DFT results

Compound	Symmetry	Method	Result
Ni₅In₂	Cccm, #66	hybrid DFT (HSE06)	cell volume V 372.6 Å³; number of atoms in the cell 28
Rb2CdI4	Fd-3m	r²SCAN+rVV10	cell volume V (Z = 8) 2706 Å³; volume per atom 48.32 Å³